Task: estimate the r2SCAN+U result for MnNa₂GeO₄ in Pc.
Answer: hole effective mass at 22 degrees from the direction perpendicular to the bc plane 17 m0 and effective mass of holes at an angle of 2° to [101̄] 29 m0

Q: What does r2SCAN+rVV10 give for Rb2SnI2Br4 in I4/mmm?
A: The effective hole mass parallel to the ab plane is 1.9 m0 and the m*h,∥c is 0.66 m0.

Q: What does r²SCAN give for BiGaRh₂Nb₂ in I4̄2d?
A: The effective hole mass parallel to the ab plane is 0.52 m0 and the m*h,∥c is 1.9 m0.

Task: estimate the r²SCAN result for LiSnO(AsO4) in C2/c.
Answer: hole effective mass at 12 degrees from the direction perpendicular to the bc plane 2.4 m0, hole effective mass at 12° from the c axis 3.7 m0 and mh* (∥ b) 26 m0

Q: What does r2SCAN+U give for NiTi₄O₂₀P₄ in P2₁/c?
A: The mh* (∥ b) is 2.5 m0, the hole effective mass at 11° from the c axis is 3.0 m0 and the hole effective mass at 11 degrees from the direction perpendicular to the bc plane is 12 m0.

Task: estimate the r2SCAN+U result for manganite (MnO₂H).
Answer: hole effective mass at 33 degrees from the direction perpendicular to the bc plane 3.0 m0 and mh* (∥ b) 3.5 m0

Q: What does r2SCAN+rVV10 give for Sn₂NpLiCl₈ in P1̄?
A: The effective mass of holes at an angle of 16° to [110] is 8.4 m0 and the effective mass of holes at an angle of 15° to [11̄0] is 17 m0.

Task: estimate the r2SCAN+rVV10 result for C₁₀H₇Cl₂NO in P1̄.
Answer: hole band mass in a direction inclined at 4° to [100] 1.9 m0 and effective mass of holes at an angle of 23° to [111] 7.5 m0

Q: What does r²SCAN give for olivine ZnLu₂S₄?
A: The effective hole mass parallel to a is 0.52 m0, the mh* (∥ b) is 0.82 m0 and the m*h,∥c is 1.1 m0.

Q: What does r2SCAN+U give for Co₂P₂O₇ in P1̄?
A: The hole effective mass mh* at 27° from [010] is 5.4 m0, the hole effective mass at 37 degrees from the direction perpendicular to the bc plane is 7.4 m0 and the hole band mass in a direction inclined at 47° to [100] is 16 m0.

Q: What does r2SCAN+rVV10 give for C6H24Br2N4O2 in P21/c?
A: The mh* (∥ b) is 1.6 m0, the hole band mass in a direction inclined at 4° to [100] is 2.5 m0 and the mh* (4° from c*) is 12 m0.

Task: estimate the r2SCAN+rVV10 result for HgFr₂Cl₂F₂ in I4/mmm.
Answer: effective hole mass parallel to the ab plane 1.7 m0

Q: What does r²SCAN give for YSbO₄ in P1̄?
A: The effective mass of holes at an angle of 16° to [011̄] is 7.3 m0, the hole band mass in a direction inclined at 20° to [100] is 13 m0 and the effective mass of holes at an angle of 13° to [11̄1̄] is 23 m0.

Q: What does r2SCAN+rVV10 give for MgBaS₂ in Pnma?
A: The effective hole mass parallel to a is 0.39 m0, the m*h,∥c is 5.3 m0 and the mh* (∥ b) is 8.2 m0.

Task: estimate the r2SCAN+rVV10 result for NHS₂O₄F₂ in P2₁.
Answer: mh* (∥ b) 11 m0 and [101̄] hole mass 16 m0

Q: What does r2SCAN+U give for AgCoPO4 in P-1?
A: The mh* (14° from c*) is 2.5 m0, the hole band mass in a direction inclined at 3° to [100] is 3.8 m0 and the hole effective mass mh* at 20° from [010] is 15 m0.

Task: estimate the r²SCAN result for PbCa₂TeO₆ in R3.
Answer: effective hole mass parallel to the ab plane 5.4 m0 and m*h,∥c 2.0 m0

Task: estimate the r²SCAN result for GaSrCsF₆ in P312.
Answer: effective hole mass parallel to the ab plane 11 m0 and m*h,∥c 7.4 m0

Task: estimate the r2SCAN+rVV10 result for C₁₁H₂₀PPd in P1̄.
Answer: hole effective mass mh* at 8° from [010] 5.7 m0 and effective mass of holes at an angle of 18° to [101] 35 m0

Task: estimate the r2SCAN+rVV10 result for AlGaMnSe₄ in I4̄.
Answer: effective hole mass parallel to the ab plane 2.1 m0 and m*h,∥c 1.6 m0

Q: What does r2SCAN+U+rVV10 give for NiCuCsCl₆ in C2?
A: The hole band mass in a direction inclined at 2° to [100] is 5.6 m0 and the mh* (∥ b) is 10 m0.

Q: What does r²SCAN give for Li3LuS3 in R-3?
A: The effective hole mass parallel to the ab plane is 2.0 m0 and the m*h,∥c is 0.36 m0.

Q: What does r²SCAN give for CuYBaSeS₂ in Cmcm?
A: The effective hole mass parallel to a is 0.48 m0, the m*h,∥c is 1.2 m0 and the mh* (∥ b) is 3.1 m0.

Task: estimate the r²SCAN result for MgB2S4O16 in C2/c.
Answer: mh* (15° from c*) 16 m0 and hole band mass in a direction inclined at 15° to [100] 49 m0